{"compound": "Ge3Si2", "space_group": "Imm2", "method": "SCAN", "volume of the unit cell [Å³]": 432.6, "number of formula units Z": 4}
{"compound": "cubic lutetium oxide", "method": "HSEsol", "volume of the unit cell (Z = 16) [Å³]": 1094}
{"compound": "AgAs2Ca2Na", "space_group": "Pmc2_1", "method": "DFT-HSE06", "volume of the unit cell [Å³]": 274.6, "number of formula units Z": 2}
{"compound": "molybdenum diselenide (MoSe2)", "space_group": "Pa-3", "method": "DFT (LDA)", "remark": "doubtful", "volume of the unit cell (12 atoms) [Å³]": 230.0, "volume per atom [Å³]": 19.17}
{"compound": "alpha-tellurium dioxide", "method": "MS-B86bl", "volume of the unit cell [Å³]": 193.5, "number of atoms in the cell": 12}
{"compound": "CuPt-ordered As2GaIn", "method": "DFT-PBEsol", "volume of the unit cell (hexagonal axes) [Å³]": 306.3, "number of formula units Z": 3, "volume per atom [Å³]": 25.53}
{"compound": "Sc3MnRh4", "space_group": "P4/mmm", "method": "DFT-r2SCAN", "volume of the unit cell (Z = 1) [Å³]": 127.3, "volume per atom [Å³]": 15.91}
{"compound": "BiIn3Sb2Te9", "space_group": "Cm", "method": "rVV10", "volume of the unit cell [Å³]": 1011, "number of atoms in the cell": 30}
{"compound": "CFe2Ga", "space_group": "P6_3/mmc", "method": "SevenNet-0 (machine-learned potential)", "remark": "not the ground state", "volume of the unit cell (8 atoms) [Å³]": 86.78, "volume per atom [Å³]": 10.85}
{"compound": "In2Ga2As3Sb", "space_group": "R3m", "method": "DFT-r2SCAN", "volume of the unit cell (hexagonal axes, 24 atoms) [Å³]": 652.3, "volume per atom [Å³]": 27.18}
{"compound": "Co5MoTi4", "space_group": "P4/mmm", "method": "DFT-r2SCAN", "volume of the unit cell [Å³]": 133.7, "number of formula units Z": 1}
{"compound": "Ge2Ni3Pt", "space_group": "P4mm", "method": "DFT-r2SCAN", "volume of the unit cell (6 atoms) [Å³]": 77.62}
{"compound": "AlGaMgSSeTe2", "space_group": "P1", "method": "DFT-r2SCAN", "volume of the unit cell (Z = 1) [Å³]": 198.0}
{"compound": "Ga5In2", "space_group": "R-3m", "method": "PET-OMAD-S (machine-learned potential)", "volume of the unit cell (hexagonal axes, 21 atoms) [Å³]": 436.4}
{"compound": "BCo2ErFe2", "space_group": "Cmm2", "method": "DFT-PBE", "volume of the unit cell (24 atoms) [Å³]": 300.5, "volume per atom [Å³]": 12.52}
{"compound": "CuAu-ordered GaInSb2", "method": "PET-MAD-S 1.6 (machine-learned potential)", "volume of the unit cell [Å³]": 127.7, "number of formula units Z": 1}